Simulation summary

| compound | symmetry | method | result |
|---|---|---|---|
| maricite-type VMgAgO$_{4}$ | - | r²SCAN | average Bader volume of Ag 17.0 Å3; average Bader volume of Mg 5.0 Å3; average Bader volume of V 7.2 Å3; average Bader volume of O 13.7 Å3 |
| (H3O)UVO6 | P21/c | r2SCAN+rVV10 | average Bader volume of U 14.1 Å3; average Bader volume of V 7.1 Å3; average Bader volume of O 15.8 Å3; average Bader volume of H 1.4 Å3 |
| CaLa3Rh8 | R3m | r²SCAN | average Bader volume of Ca 12.5 Å3; average Bader volume of La 19.6 Å3; average Bader volume of Rh 18.8 Å3 |
| Ag$_{3}$OF | P2$_{1}$/c, #14 | r²SCAN | average Bader volume of Ag 17.1 Å3; average Bader volume of O 11.4 Å3; average Bader volume of F 12.4 Å3 |
| C$_{25}$H$_{30}$Cl$_{2}$FeN$_{6}$O$_{8}$ | P1, #1 | r2SCAN+rVV10 | average Bader volume of N 12.5 Å3; average Bader volume of H 6.3 Å3; average Bader volume of Fe 7.8 Å3; average Bader volume of C 9.8 Å3; average Bader volume of O 17.2 Å3; average Bader volume of Cl 5.4 Å3 |
| BaCa2PtO5 | Immm | r²SCAN | average Bader volume of Ba 23.4 Å3; average Bader volume of Ca 11.8 Å3; average Bader volume of Pt 11.7 Å3; average Bader volume of O 13.6 Å3 |
| PtRhY$_{2}$ | Amm2, #38 | r²SCAN | average Bader volume of Y 15.3 Å3; average Bader volume of Rh 26.9 Å3; average Bader volume of Pt 28.9 Å3 |
| Ni$_{12}$Mn$_{3}$Ta | P4/mmm, #123 | r²SCAN | average Bader volume of Ta 12.2 Å3; average Bader volume of Mn 10.2 Å3; average Bader volume of Ni 11.7 Å3 |